Calculated properties

At the r²SCAN shifted to the HSE06 gap level, DyCuS<sub>2</sub> (No. 62) (remark: 4f levels left out) shows a calculated absorption threshold measured from the band-gap energy of 0.31 eV, a threshold energy for direct absorption of 10 per micrometer of 3.26 eV, a direct absorption coefficient at 589 nm of 0.00 per μm and a limiting efficiency of a 0.5-micrometre-thick solar cell based on the direct absorption spectrum of 5.3 %.
At the r²SCAN+rVV10 shifted to the HSE06 gap level, K2Ba2US6 (C2/m) shows a calculated absorption threshold measured from the band-gap energy of 0.37 eV, a threshold energy for direct absorption of 10 per micrometer of 2.84 eV, a direct absorption coefficient at 589 nm of 0.00 per μm and a limiting efficiency of a 0.5-micrometre-thick solar cell based on the direct absorption spectrum of 7.5 %.
According to r²SCAN+rVV10 shifted to the HSE06 gap, lanthanum diselenide (No. 14) has a calculated absorption threshold measured from the band-gap energy of 1.10 eV, a threshold energy for direct absorption of 10 per micrometer of 1.81 eV, a direct absorption coefficient at 589 nm of 33 per μm and a limiting efficiency of a 0.5-micrometre-thick solar cell based on the direct absorption spectrum of 7.1 %.
According to r²SCAN+U shifted to the HSE06 gap, Sr2Co2O5 (P4/mmm) has a calculated absorption threshold measured from the band-gap energy of 0.31 eV, a threshold energy for direct absorption of 10 per micrometer of 3.56 eV, a direct absorption coefficient at 589 nm of 0.00 per μm and a limiting efficiency of a 0.5-micrometre-thick solar cell based on the direct absorption spectrum of 5.8 %.